crystal & symmetry & method & remark & result \\
\hline
HfY₂O₅ & #63 & HSE06 & - & magnetic moment 0.00 μB/formula unit \\
Cs2RhCl2F4 & I4/mmm & r2SCAN & - & magnetic moment 1.00 μB/formula unit \\
NaNiF4 & P21/c & r2SCAN+U & the magnetic order is undecided & net moment m per formula unit 1.00 μB \\
Ga₃NiV₁₂ & #47 & r2SCAN & - & total spin moment 0.00 μB/formula unit \\
ScLuSb₂ & #166 & r2SCAN+rVV10 & - & magnetic moment per formula unit 0.00 μB \\
Pd₃V₁₃ & #38 & r2SCAN & - & total magnetic moment 0.00 μB per formula unit \\
Zr₅NaTe₁₀ & #2 & r2SCAN+rVV10 & - & magnetic moment 0.00 μB/formula unit \\
YMnO₅B & #158 & r2SCAN+U & the magnetic order is undecided & net magnetic moment 0.00 μB per formula unit \\
L10 RhTi & - & BEEF-vdW & - & magnetic moment 0.00 μB/formula unit \\
Sr2NiTaO6 & Fm-3m & WC & - & total spin moment 1.01 μB per formula unit \\
Fe4Ga3Ge & R3 & optPBE-vdW & another spin order may be lower & net moment m per formula unit 6.73 μB \\
Pd5BiS2 & I4/mmm & r2SCAN+rVV10 & - & net moment per formula unit 0.00 μB \\
Al₇Pd₁₆Ce₆ & #107 & r2SCAN & - & magnetic moment per formula unit 2.98 μB \\
V₄GePN₂ & #187 & r2SCAN & - & magnetic moment per formula unit 0.00 μB \\
ZnTc2O8 & P-3m1 & rev-vdW-DF2 & - & total spin moment 0.00 μB/formula unit \\
FeLaN₃ & #2 & r2SCAN & - & magnetic moment 0.00 μB/formula unit \\
Fe₂Rb₃F₇ & #139 & r2SCAN+U & - & total spin moment per formula unit 0.00 μB \\
orthorhombic MnNiGe & Pnma & PBE & - & total magnetic moment 2.97 μB/formula unit \\
CuSr₂AgO₄ & #123 & r2SCAN & - & total magnetic moment 0.00 μB per formula unit \\
InPt₉Fe₂ & #123 & r2SCAN & - & total magnetic moment 0.00 μB/formula unit \\
YNbF6 & C2/m & r2SCAN & - & total magnetic moment 0.00 μB per formula unit \\
VPSe & Immm & HSE06 & another spin order may be lower & magnetic moment 0.92 μB/formula unit \\
RuNbS₄ & #62 & r2SCAN+rVV10 & - & net moment 0.00 μB/formula unit \\
Ga10Ge2O19 & Cmc21 & r2SCAN & - & total spin moment 0.00 μB per formula unit \\